Mg3Rh3Bi (space group R-3m) / DFT-r2SCAN / elastic constant C11 200 GPa / elastic constant C12 90.2 GPa / elastic constant C13 67.5 GPa / elastic constant C33 163 GPa / elastic constant C44 41.9 GPa / elastic constant C14 9.8 GPa
MgSnPAs (space group I2_12_12_1), constrained to the CdSnPAs lattice / DFT-HSE06 / calculated min. direct gap 1.556 eV
ErAcO3 (space group Pnma) / DFT-HSE06 (remark: 4f levels left out) / calculated smallest direct gap 5.95 eV / calculated band-gap energy (incl. SOC) 5.82 eV / calculated E_g^dir (with SOC) 5.90 eV
CeIn2GaBr6 (space group P21/c) / r2SCAN+U / energy above the convex hull 66 meV atom⁻¹ / density 4.30 g cm⁻³
Li4FeNbTe2O12 (space group P1) / r2SCAN+U / nearest-neighbour Te–O distance 1.88 Å / nearest-neighbour Li–O distance 1.91 Å / nearest-neighbour Nb–O distance 1.93 Å / nearest-neighbour Fe–O distance 1.95 Å
AgSbS (space group Pnma) / r2SCAN + spin-orbit coupling / Δ_SO 0.15 eV / spin splitting of the valence band 0.00 meV / valence-band spin-splitting constant 0.00 eV Å / spin splitting Δ_CB 0.00 meV / linear spin-splitting coefficient of the conduction band 0.00 eV Å
trigonal BaSi2 (space group P-3m1), -1.5% biaxial strain in the (0001) plane / PBEsol+D3 / density of states within about 0.2 eV of the Fermi energy 0.340 states/eV per atom / mean magnitude of the group velocity on the Fermi surface 6.105 10⁵ m/s / E_strained − E_unstrained 4.682 meV atom⁻¹ / mean biaxial stress (tension positive) -2.196 GPa
Tl3NdDy2Te6 (space group C2/m) / r2SCAN+rVV10 / electron effective mass along a 0.39 m_0 / electron effective mass along [010] 0.43 m_0 / conduction-band effective mass normal to the (001) plane 4.5 m_0
FeNi (space group Cm) / DFT-r2SCAN / Fe 3d projected DOS at the Fermi level (states/eV per Fe atom) 0.64 / Ni 3d projected DOS at the Fermi level (states/eV per Ni atom) 0.59
TaBiO5 (space group C2/c) / DFT-r2SCAN / calculated energy band gap 1.7 eV
MgAgZn2Se4 (space group I-42m), neutral Ag on the Mg site (AgMg), 32-atom cell, chemical potentials of the pure elements / PET-OMat-S (machine-learned potential) / E_f 2.4 eV
Tl2TcBr2F4 (space group C2/m) / r2SCAN+rVV10 / principal component of the electric field gradient at the thallium site 6.73 ×10²¹ V/m² / asymmetry parameter η of the Tl EFG tensor 0.99 / principal component of the electric field gradient at the technetium site 12.4 ×10²¹ V/m² / asymmetry parameter η of the Tc EFG tensor 0.21 / absolute value of eQV_zz/h at the technetium nucleus 38.8 MHz / highest ν_NQR(Tc) 6.44 MHz
cubic CeO2 (111) on top of cubic BaF2 (111) / r2SCAN+rVV10 with HSE06 band edges / band offset VBM(film) − VBM(substrate) 2.39 eV / band offset CBM(film) − CBM(substrate) -2.97 eV
CuP4Se4I (space group Cmce) / r2SCAN+rVV10 / Cu-projected ⟨ω_ph⟩ 137 1/cm / P-projected ⟨ω_ph⟩ 313 1/cm / Se-projected ⟨ω_ph⟩ 137 1/cm / I-projected ⟨ω_ph⟩ 77 1/cm
NaGeCl3 (space group R3c), under biaxial strain of +1.5% in the (0001) plane / r2SCAN+D3(BJ)-ATM / calculated min. direct gap 4.116 eV
L12 Fe3Ga, dilute Al solute / DFT-r2SCAN (remark: it replaces Ga) / E_sol at the solubility limit 0.06 eV / volume change 0.1 Å³ per solute atom / impurity magnetic moment -0.2 μ_B
ZrMnNi4Te6 (space group Pm) / r2SCAN+rVV10 (remark: doubtful) / ΔE_f -0.4 eV/atom
SrSn5Br12 (space group C2/m) / r2SCAN+rVV10 / nearest-neighbour Sn–Br distance 2.99 Å / nearest-neighbour Sr–Br distance 3.04 Å
LuAu3Al7 (space group R-3c) / DFT-r2SCAN / Fermi-level DOS including spin-orbit effects 0.17 per eV per atom
Sc2O2S (space group P6_3/mmc), vacant Sc site (VSc) / DFT-HSE06 / trap level E_t − E_v (-3/+1) 0.97 eV / trap depth E_c − E_t (-3/+1) 2.21 eV
BiPt2Se3 (space group P-3m1) / r2SCAN+rVV10 / bare conduction-electron plasma energy E_p 4.58 eV / unscreened plasma energy (minimum over polarisation directions) 4.38 eV / lowest plasmon energy 19.73 eV / plasmonic quality factor −ε_1/ε_2 at 633 nm 0.06 / fraction of incident sunlight absorbed by an opaque specimen 38 % / daylight transmittance of a 10 nm film 28 %
(10-10) La3NiAlS7 surface (space group P6_3), terminated by half a plane of Ni over S / DFT-r2SCAN / site-projected magnetic moment of the outermost Ni atoms 1.27 μ_B
CePdBi (space group F-43m) / r2SCAN+rVV10 / nearest-neighbour Ce–Pd distance 2.96 Å / nearest-neighbour Pd–Bi distance 2.96 Å
LiCuMn3Se4 (space group P-43m) / DFT-HSE06 / magnetic moment per atom 0.0 Bohr magnetons per atom
TiSn2O6 (space group P-31m), on the lattice of ZrSn2O6 / DFT (LDA) / minimum optical phonon frequency ω_min at the Γ point (imaginary modes negative) 91.82 1/cm / average high-frequency dielectric constant 6.163 / static refractive index n(0) averaged over directions 2.483 / extraordinary minus ordinary refractive index 0.078
CsZr3F13 (space group R-3m) / r2SCAN+rVV10 / ΔE_f -4.0 eV/atom
YAlIrO6 (space group P-31c), absolute temperature 600 K / DFT-r2SCAN / lattice thermal conductivity along the a axis within a single 100 nm grain 3.6 W m⁻¹ K⁻¹ / b-axis lattice thermal conductivity of a single 100 nm grain 3.6 W m⁻¹ K⁻¹ / lattice thermal conductivity κ_L of an individual 100 nm crystallite along the c axis 2.7 W m⁻¹ K⁻¹
Pu2Cl2F3 (space group C2/m) / r2SCAN+U / density 7.88 g cm⁻³
Ba2ZnO3 (space group C2/c) / DFT-r2SCAN / electron occupation of the 5p subshell per barium atom 5.9 / DOS-weighted average of E − E_VBM over occupied Ba 5p states -11.10 eV / electron occupation of the 3d subshell per zinc atom 9.9 / DOS-weighted average of E − E_VBM over occupied Zn 3d states -4.76 eV / electron occupation of the 2p subshell per oxygen atom 5.4 / DOS-weighted average of E − E_VBM over occupied O 2p states -1.47 eV
Ca4LaO5 (space group I4/m) / r2SCAN, from the optical spectrum / free-carrier plasma energy 3.45 eV
Cu2ZnCdV2O8 (space group C2/m), under biaxial strain of +3% in the (001) plane / DFT-r2SCAN / minimum optical phonon frequency ω_min at the Γ point (imaginary modes negative) -38.73 1/cm / average high-frequency dielectric constant 5.852 / static refractive index n(0) averaged over directions 2.419
Mg5PdAg4 (space group P4/mmm) / DFT-r2SCAN / hyperbolic bandwidth 0.00 eV / mean ε2 over 800–2500 nm (interband only, no Drude term) 18